Computed values

At the band alignment in G0W0 (on r2SCAN's bands) level, a (0001) slab of ordered Sn0.75Ge0.25S2 [P-3m1] shows a surface ionisation energy by G0W0 at the most stable face of 7.68 eV and a surface electron affinity by G0W0 of 5.44 eV.

According to band alignment in G0W0 (on r2SCAN's bands), a (100) slab of BeCN2 [I-4m2] has a surface ionisation energy by G0W0 at the most stable face of 7.82 eV and a surface electron affinity by G0W0 at the most stable face of 1.28 eV.